When Ag$_{2}$GeSe$_{2}$S [Cmc2$_{1}$, orthorhombic] is calculated with r2SCAN+rVV10, the m$_{e}$* (DOS) is 0.13 m₀, the electron effective density of states (Nc) at 300 K is 1.2e+18 per cm³, the splitting between the lowest and second-lowest conduction bands is 0.99 eV, the valence-band hole effective mass is 1.0 m₀, the effective hole mass for density of states calculations is 1.4 m₀ and the 300 K effective density of valence-band states N$_{V}$ is 4.3e+19 per cm³. We ran r2SCAN+rVV10 on FrSnBr3 [Pm-3m] and found that its m$_{e}$* (DOS) is 0.76 m₀, its electron effective density of states (Nc) at 300 K is 1.7e+19 per cm³, its splitting between the lowest and second-lowest conduction bands is 0.00 eV, its valence-band hole effective mass is 0.057 m₀, its effective hole mass for density of states calculations is 0.050 m₀ and its 300 K effective density of valence-band states N$_{V}$ is 2.8e+17 per cm³. When scandium aluminate [R-3, rhombohedral] is calculated with DFT-r2SCAN, the m$_{e}$* (DOS) is 11 m₀, the electron effective density of states (Nc) at 300 K is 9.3e+20 per cm³, the splitting between the lowest and second-lowest conduction bands is 0.07 eV, the valence-band hole effective mass is 3.9 m₀, the effective hole mass for density of states calculations is 14 m₀ and the 300 K effective density of valence-band states N$_{V}$ is 1.3e+21 per cm³. We ran DFT-r2SCAN on Nb$_{2}$Co$_{2}$GaBi [I-42d, tetragonal] and found that its m$_{e}$* (DOS) is 2.2 m₀, its electron effective density of states (Nc) at 300 K is 8.2e+19 per cm³, its splitting between the lowest and second-lowest conduction bands is 0.00 eV, its valence-band hole effective mass is 1.3 m₀, its effective hole mass for density of states calculations is 2.5 m₀ and its 300 K effective density of valence-band states N$_{V}$ is 9.9e+19 per cm³. When Pr3SbO7 [Cmcm] is calculated with DFT-r2SCAN, the m$_{e}$* (DOS) is 0.55 m₀, the electron effective density of states (Nc) at 300 K is 1e+19 per cm³, the splitting between the lowest and second-lowest conduction bands is 1.06 eV, the valence-band hole effective mass is 1.9 m₀, the effective hole mass for density of states calculations is 2.4 m₀ and the 300 K effective density of valence-band states N$_{V}$ is 9.5e+19 per cm³. When C$_{3}$H$_{14}$F$_{2}$N$_{2}$O$_{13}$S$_{2}$U$_{2}$ [P2$_{1}$, monoclinic] is calculated with r2SCAN+rVV10, the m$_{e}$* (DOS) is 27 m₀, the electron effective density of states (Nc) at 300 K is 3.5e+21 per cm³, the splitting between the lowest and second-lowest conduction bands is 0.00 eV, the valence-band hole effective mass is 24 m₀, the hole eff. mass (in-plane) is 16 m₀ and the effective hole mass for density of states calculations is 9.6 m₀. When Cu$_{2}$MgSiSe$_{2}$S$_{2}$ [C2, monoclinic] is calculated with DFT-r2SCAN, the m$_{e}$* (DOS) is 0.22 m₀, the electron effective density of states (Nc) at 300 K is 2.7e+18 per cm³, the splitting between the lowest and second-lowest conduction bands is 0.40 eV, the valence-band hole effective mass is 1.2 m₀, the effective hole mass for density of states calculations is 2.0 m₀ and the 300 K effective density of valence-band states N$_{V}$ is 7e+19 per cm³. When AgRuBrCl6 [P1] is calculated with r2SCAN+rVV10, the m$_{e}$* (DOS) is 1.8 m₀, the electron effective density of states (Nc) at 300 K is 6.3e+19 per cm³, the splitting between the lowest CB and the next like-spin CB is 0.15 eV, the energy of the opposite-spin conduction band minimum above the CBM is 1.47 eV, the valence-band hole effective mass is 6.2 m₀ and the effective hole mass for density of states calculations is 7.2 m₀. When Cd$_{2}$SnSiP$_{4}$ [I-4, tetragonal] is calculated with DFT-r2SCAN, the m$_{e}$* (DOS) is 0.16 m₀, the electron effective density of states (Nc) at 300 K is 1.6e+18 per cm³, the splitting between the lowest and second-lowest conduction bands is 0.24 eV, the valence-band hole effective mass is 0.58 m₀, the effective hole mass for density of states calculations is 1.1 m₀ and the 300 K effective density of valence-band states N$_{V}$ is 2.8e+19 per cm³. When Cs$_{2}$TlCd$_{2}$Cl$_{7}$ [I4/mmm, tetragonal] is calculated with r2SCAN+rVV10, the m$_{e}$* (DOS) is 0.58 m₀, the electron effective density of states (Nc) at 300 K is 1.1e+19 per cm³, the splitting between the lowest and second-lowest conduction bands is 1.12 eV, the valence-band hole effective mass is 2.0 m₀, the effective hole mass for density of states calculations is 10 m₀ and the 300 K effective density of valence-band states N$_{V}$ is 8.2e+20 per cm³. We ran r2SCAN+rVV10 on KNaReCl$_{6}$ [P-31c, trigonal] and found that its m$_{e}$* (DOS) is 11 m₀, its electron effective density of states (Nc) at 300 K is 8.9e+20 per cm³, its splitting between the lowest CB and the next like-spin CB is 0.00 eV, its valence-band hole effective mass is 8.8 m₀, its effective hole mass for density of states calculations is 6.6 m₀ and its 300 K effective density of valence-band states N$_{V}$ is 4.3e+20 per cm³. When Y(SeO$_{3}$)Cl [Pnma, orthorhombic] is calculated with DFT-r2SCAN, the m$_{e}$* (DOS) is 13 m₀, the electron effective density of states (Nc) at 300 K is 1.2e+21 per cm³, the splitting between the lowest and second-lowest conduction bands is 0.00 eV, the valence-band hole effective mass is 4.3 m₀, the effective hole mass for density of states calculations is 7.4 m₀ and the 300 K effective density of valence-band states N$_{V}$ is 5.1e+20 per cm³.